DFT results

Calculations on Ca$_{9}$Pd$_{6}$H$_{2}$ (R-3, No. 148) with DFT (r2SCAN) yield a formation energy from the elements of -0.6 eV/atom.